DFT results

r²SCAN predicts that Fe3Rh12Ir (P4/mmm, no. 123) has an energy above the hull (EAH) of 22 meV atom⁻¹, a cohesive energy (E_coh) of 5.48 eV per atom, a D(E_F) of 0.88 per eV per atom, a Sommerfeld constant without mass enhancement of 33.3 mJ/(mol K²), a theoretical density of 12.19 g cm⁻³ and a formation energy per atom including spin-orbit coupling of -0.082 eV per atom.

r²SCAN gives CaY2ScAs4 (P2/m) an energy above the hull (EAH) of 87 meV atom⁻¹, a cohesive energy (E_coh) of 4.77 eV per atom, a D(E_F) of 0.35 per eV per atom, a Sommerfeld constant without mass enhancement of 6.48 mJ/(mol K²) and a theoretical density of 4.87 g cm⁻³.